First-principles data

Crystal & Theory & Remark & Density [g/cm^3] & E-modulus [GPa] & Average cation coordination & Average bond length [Å] & ΔE_form [eV/atom] \\
\hline
amorphous Si76La24 oxynitride with 48% N & r2SCAN+rVV10 & a learned potential made the glass & 3.808 & 113.009 & 4.669 & 2.000 & -2.193 \\